DFT results

Within DFT (PBEsol), CdZnSe2 [P3m1] is found to have a unit cell volume of 100.8 Å³, a number of formula units Z of 1 and a volume per atom of 25.20 Å³.
CaAgBi [P63mc, #186] was studied in r2SCANh, where its unit cell volume (6 atoms) equals 159.3 Å³ and its volume per atom equals 26.54 Å³.
γ-nitrogen was studied in rev-vdW-DF2, where its conventional cell volume (4 atoms) equals 85.55 Å³ and its volume per atom equals 21.39 Å³.
Ta3Ru4Rh2B6 [P1, #1] was studied in DFT (PBE), where its unit-cell volume (15 atoms) equals 171.2 Å³ and its volume per atom equals 11.41 Å³.